DFT results

r2SCAN+rVV10 predicts that Lu(OH)$_{2}$Cl [#62] (at 300 K) has a κ$_{L}$ of 5.4 W/(m K), an isotopically pure lattice thermal conductivity of 5.5 W/(m K), a phonon thermal conductivity κ$_{ph}$ in grains of size 100 nm of 3.8 W/(m K), a thermal diffusivity due to phonons of 2.2 mm²/s and a constant-volume heat capacity of 2.42 MJ/(m³ K).

r2SCAN+U predicts that Ca$_{2}$Mn$_{3}$O$_{8}$ [#12] (at 300 K) has a κ$_{L}$ of 17 W/(m K), an isotopically pure lattice thermal conductivity of 18 W/(m K), a phonon thermal conductivity κ$_{ph}$ in grains of size 100 nm of 9.9 W/(m K), a thermal diffusivity due to phonons of 6.7 mm²/s, a constant-volume heat capacity of 2.61 MJ/(m³ K) and a heat-capacity-weighted anharmonic linewidth (% of frequency) of 0.77.